Calculated properties

* Zr6PdBi2 intermetallic (P-62m): r2SCAN Im ε_inter at ħω = 3 eV 13, Im ε_inter at ħω = 5 eV 9.3
* Sr2Pd3In2 intermetallic (C2/m): r2SCAN Im ε_inter at ħω = 3 eV 7.7, Im ε_inter at ħω = 5 eV 3.6
* HfNbNiGe2 (hafnium niobium nickel germanide) (C2/m): r2SCAN Im ε_inter at ħω = 3 eV 16, Im ε_inter at ħω = 5 eV 11
* CaMgBi2 intermetallic (I4/mmm): r2SCAN+rVV10 Im ε_inter at ħω = 3 eV 23, Im ε_inter at ħω = 5 eV 7.0
* Cu5As (copper arsenide) (P-62m): r2SCAN Im ε_inter at ħω = 0.5 eV 47, Im ε_inter at ħω = 0.75 eV 31, Im ε_inter at ħω = 1 eV 15, Im ε_inter at ħω = 1.25 eV 23, Im ε_inter at ħω = 1.5 eV 38, Im ε_inter at ħω = 2 eV 23
* Ti5Nb5Si6 (titanium niobium silicide) (Amm2): r2SCAN Im ε_inter at ħω = 3 eV 15, Im ε_inter at ħω = 5 eV 9.8
* La12Ni6In intermetallic (Im-3): r2SCAN Im ε_inter at ħω = 3 eV 12, Im ε_inter at ħω = 5 eV 6.3
* Hf2Rh3Ga intermetallic (P-3m1): r2SCAN Im ε_inter at ħω = 3 eV 15, Im ε_inter at ħω = 5 eV 13